| formula | symmetry | theory | interband imaginary permittivity ε″ at 3 eV | interband imaginary permittivity ε″ at 5 eV |
|---|---|---|---|---|
| CaRh3ZnGa | P-6m2 | r2SCAN | 6.6 | 5.8 |